Calculated properties

tetragonal Au4In2SnBi3Sb2 (space group I-42m, tetragonal) was studied in r2SCAN+SOC, where its cell volume V equals 640.6 Å³, its number of atoms in the cell equals 24 and its volume per atom equals 26.69 Å³.
cubic intermetallic PtFe2 (space group Fm-3m, cubic) was studied in LDA, where its volume of the conventional unit cell equals 183.1 Å³ and its number of formula units Z equals 4.
Within r2SCAN+D4, rhombohedral intermetallic Ag2Cu5 (space group R-3m, rhombohedral) is found to have a unit cell volume (hexagonal axes) of 275.4 Å³ and a number of formula units Z of 3.
Within r²SCAN, monoclinic NaBiTi2O6 (sodium bismuth titanium oxide) (space group Pc, monoclinic) is found to have a volume of the unit cell (Z = 2) of 234.8 Å³.
orthorhombic ZnInGa2As3Te (space group Cmc21, orthorhombic) was studied in r²SCAN, where its volume of the unit cell (Z = 4) equals 818.6 Å³.
rhombohedral CaZnSeTe (space group R3m, rhombohedral) was studied in PBE, where its volume of the conventional unit cell (hexagonal axes, 12 atoms) equals 306.3 Å³.
Within OFR2, monoclinic Pd3TeS3Se2 (space group Cm, monoclinic) is found to have a cell volume (Z = 2) of 341.8 Å³ and a volume per atom of 18.99 Å³.
ScZrNi4Al2 (space group P-6m2) was studied in HSEsol, where its volume of the unit cell (Z = 1) equals 112.3 Å³ and its volume per atom equals 14.04 Å³.